Hf5Se9Te in P3m1 was studied in DFT-r2SCAN, where its density of states within about 0.4 eV of the Fermi energy equals 0.153 states/eV per atom. Within DFT-r2SCAN, La2Pd3AuAs4 in P-4m2 is found to have a main component V$_{zz}$ of the EFG tensor at La of -1.93 ×10²¹ V/m², a η$_{Q}$(La) of 0.48, a magnitude of e²qQ/h at the La site of 9.63 MHz and a highest ν$_{NQR}$(La) of 2.02 MHz. Within DFT-r2SCAN, SrSb2O6 in P63/mcm is found to have a first-neighbor distance r(Sb–O) of 1.99 Å and a first-neighbor distance r(Sr–O) of 2.56 Å. Within DFT-PBEsol, Sc2MnNi2 in Immm (remark: not the ground state) is found to have an E$_{f}$ of -0.31 eV per atom. Within r2SCAN shifted to the HSE06 gap, barium metavanadate in #21 is found to have a long-wavelength refractive index of 1.97, a high-frequency relative permittivity of 3.88, a n(589 nm) of 2.03, a long-wavelength Δn of 0.078, a Δn(589 nm) of 0.083 and an Abbe number (ν$_{d}$) of 24. Rb$_{2}$NaPuCl$_{6}$ in #14 was studied in r2SCAN+rVV10, where its electron mass parallel to the b-axis equals 46 m_0. Within r2SCANh, PbZrO$_{4}$ in #13 is found to have an E$_{f}$ of -2.32 eV per atom. Zr$_{4}$NbRh$_{3}$ in #123 was studied in DFT-r2SCAN, where its interband contribution to ε$_{2}$ at 3 eV equals 14 and its interband contribution to ε$_{2}$ at 5 eV equals 12. Sr$_{3}$Ir$_{2}$Sb$_{4}$ in #12 was studied in r2SCAN+rVV10, where its electronic density of states at the Fermi level N(E$_{F}$) equals 0.38 per eV per atom. TmZnAsO in #129 was studied in HSE06 with spin-orbit coupling where it matters, over all directions (remark: without spin-orbit coupling), where its conduction-band effective mass equals 0.35 m_0. Within DFT-r2SCAN, Lu8FeGe3O20 in P1 is found to have a magnetic moment of 0.00 μ_B/atom. Within DFT-r2SCAN, UMoC$_{2}$ in #62 is found to have a L* (CIELAB colour) of 75, an a* value of 2, a b* of 1 and a chroma C* of 2.